DFT results

compound & space group & system & method & remark & result \\
\hline
TbH3 & P-3c1 & holes & r2SCAN+SOC & The undoped crystal's own electrons and holes change the coefficient by 10 μV/K or more up to 10¹⁹ per cm³ at 300 K, up to 10¹⁹ at 600 K and up to 10²⁰ at 900 K, and the second set's often at heavier doping and lower temperature too. Those values hang on the gap, and on giving electrons and holes the same relaxation time. r2SCAN can close a real gap. In the DFT code and without spin-orbit coupling, HSE06 gives these bands a gap of 0.27 eV & maximum power factor divided by relaxation time at room temperature 2.3 ×10¹⁰ W/(m K² s); maximum power factor divided by relaxation time at 600 K 6.3 ×10¹⁰ W/(m K² s); maximum power factor divided by relaxation time at 900 K 11 ×10¹⁰ W/(m K² s) \\
YTa₃N₆ & P2₁/m, no. 11 & valence-band holes & r2SCAN+SOC & The undoped crystal's own electrons and holes change the coefficient by 10 μV/K or more up to 10¹⁹ per cm³ at 900 K, and the second set's often at heavier doping and lower temperature too. Those values hang on the gap, and on giving electrons and holes the same relaxation time. r2SCAN usually makes a gap too narrow. HSE06 gives these bands a gap of 1.29 eV & maximum power factor divided by relaxation time at room temperature 8.5 ×10¹⁰ W/(m K² s); maximum power factor divided by relaxation time at 600 K 21 ×10¹⁰ W/(m K² s); maximum power factor divided by relaxation time at 900 K 30 ×10¹⁰ W/(m K² s) \\
hexagonal Y₂O₃ & P3̄m1, no. 164 & electron transport & HSE06+SOC & - & maximum power factor divided by relaxation time at room temperature 7.3 ×10¹⁰ W/(m K² s); maximum power factor divided by relaxation time at 600 K 33 ×10¹⁰ W/(m K² s); maximum power factor divided by relaxation time at 900 K 62 ×10¹⁰ W/(m K² s) \\
Sr₂Al₂SiO₇ & P2₁, no. 4 & electron transport & r2SCAN+SOC & - & maximum power factor divided by relaxation time at room temperature 2.8 ×10¹⁰ W/(m K² s); maximum power factor divided by relaxation time at 600 K 7.7 ×10¹⁰ W/(m K² s); maximum power factor divided by relaxation time at 900 K 14 ×10¹⁰ W/(m K² s) \\
NaYTiO₄ & Pbcm, no. 57 & valence-band holes & HSE06+SOC & - & maximum power factor divided by relaxation time at room temperature 5.9 ×10¹⁰ W/(m K² s); maximum power factor divided by relaxation time at 600 K 13 ×10¹⁰ W/(m K² s); maximum power factor divided by relaxation time at 900 K 23 ×10¹⁰ W/(m K² s) \\
CaYCuTe2Se & Cmcm & holes & r2SCAN+SOC & The undoped crystal's own electrons and holes change the coefficient by 10 μV/K or more up to 10¹⁹ per cm³ at 900 K, and the second set's often at heavier doping and lower temperature too. Those values hang on the gap, and on giving electrons and holes the same relaxation time. r2SCAN usually makes a gap too narrow. HSE06 gives these bands a gap of 1.01 eV & maximum PF/τ at room temperature with a Seebeck coefficient of at least 100 μV/K in magnitude 3.1 ×10¹⁰ W/(m K² s) \\
Cu₂CdSnTe₃Se & Cm, no. 8 & valence-band holes & r2SCAN+SOC & The undoped crystal's own electrons and holes change the coefficient by 10 μV/K or more up to 10¹⁹ per cm³ at 300 K, up to 10²⁰ at 600 K and up to 10²⁰ at 900 K, and the second set's often at heavier doping and lower temperature too. Those values, of which some even have their sign reversed, hang on the gap, and on giving electrons and holes the same relaxation time. r2SCAN usually makes a gap too narrow. HSE06 gives these bands a gap of 0.51 eV & maximum power factor divided by relaxation time at room temperature 5.7 ×10¹⁰ W/(m K² s); maximum power factor divided by relaxation time at 600 K 22 ×10¹⁰ W/(m K² s); maximum power factor divided by relaxation time at 900 K 43 ×10¹⁰ W/(m K² s) \\
La₃AgGeS₇ & P6₃, no. 173 & electron transport & r2SCAN+SOC & - & maximum power factor divided by relaxation time at room temperature 7.5 ×10¹⁰ W/(m K² s); maximum power factor divided by relaxation time at 600 K 16 ×10¹⁰ W/(m K² s); maximum power factor divided by relaxation time at 900 K 20 ×10¹⁰ W/(m K² s) \\
hemimorphite (Zn₄Si₂O₇(OH)₂·H₂O) & - & valence-band holes & HSE06+SOC & - & maximum power factor divided by relaxation time at room temperature 16 ×10¹⁰ W/(m K² s); maximum power factor divided by relaxation time at 600 K 20 ×10¹⁰ W/(m K² s); maximum power factor divided by relaxation time at 900 K 20 ×10¹⁰ W/(m K² s) \\
KNa₂AuO₂ & Pnnm, no. 58 & valence-band holes & r2SCAN+SOC & The holes are so heavy that they may hop rather than move in bands, which the calculation assumes & maximum power factor divided by relaxation time at room temperature 6.6 ×10¹⁰ W/(m K² s); maximum power factor divided by relaxation time at 600 K 5.5 ×10¹⁰ W/(m K² s); maximum power factor divided by relaxation time at 900 K 4.8 ×10¹⁰ W/(m K² s) \\
BiScS₃ & P2₁/m, no. 11 & electron transport & r2SCAN+SOC & The undoped crystal's own electrons and holes change the coefficient by 10 μV/K or more up to 10¹⁸ per cm³ at 900 K, and the second set's often at heavier doping and lower temperature too. Those values hang on the gap, and on giving electrons and holes the same relaxation time. r2SCAN usually makes a gap too narrow. HSE06 gives these bands a gap of 1.39 eV & maximum power factor divided by relaxation time at room temperature 9.0 ×10¹⁰ W/(m K² s); maximum power factor divided by relaxation time at 600 K 17 ×10¹⁰ W/(m K² s); maximum power factor divided by relaxation time at 900 K 21 ×10¹⁰ W/(m K² s) \\
hexagonal BaZrSe3 & P63/mmc & electrons & HSE06+SOC & - & maximum power factor divided by relaxation time at room temperature 5.4 ×10¹⁰ W/(m K² s); maximum power factor divided by relaxation time at 600 K 15 ×10¹⁰ W/(m K² s); maximum power factor divided by relaxation time at 900 K 26 ×10¹⁰ W/(m K² s) \\
orthorhombic SnS & Pnma, no. 62 & valence-band holes & r2SCAN+SOC & The undoped crystal's own electrons and holes change the coefficient by 10 μV/K or more up to 10¹⁸ per cm³ at 900 K, and the second set's often at heavier doping and lower temperature too. Those values hang on the gap, and on giving electrons and holes the same relaxation time. r2SCAN usually makes a gap too narrow. HSE06 gives these bands a gap of 1.17 eV & maximum power factor divided by relaxation time at room temperature 9.1 ×10¹⁰ W/(m K² s); maximum power factor divided by relaxation time at 600 K 23 ×10¹⁰ W/(m K² s); maximum power factor divided by relaxation time at 900 K 39 ×10¹⁰ W/(m K² s) \\
gamma-Ca₃(PO₄)₂ & - & electron transport & r2SCAN+SOC & - & maximum power factor divided by relaxation time at room temperature 12 ×10¹⁰ W/(m K² s); maximum power factor divided by relaxation time at 600 K 33 ×10¹⁰ W/(m K² s); maximum power factor divided by relaxation time at 900 K 54 ×10¹⁰ W/(m K² s) \\
AgBiMo₂O₈ & I4̄, no. 82 & valence-band holes & r2SCAN+SOC & The holes are so heavy that they may hop rather than move in bands, which the calculation assumes & maximum power factor divided by relaxation time at room temperature 8.5 ×10¹⁰ W/(m K² s); maximum power factor divided by relaxation time at 600 K 11 ×10¹⁰ W/(m K² s); maximum power factor divided by relaxation time at 900 K 11 ×10¹⁰ W/(m K² s) \\
SrSe₂O₅ & P1̄, no. 2 & valence-band holes & r2SCAN+SOC & The holes are so heavy that they may hop rather than move in bands, which the calculation assumes & maximum power factor divided by relaxation time at room temperature 3.8 ×10¹⁰ W/(m K² s); maximum power factor divided by relaxation time at 600 K 4.5 ×10¹⁰ W/(m K² s); maximum power factor divided by relaxation time at 900 K 4.4 ×10¹⁰ W/(m K² s) \\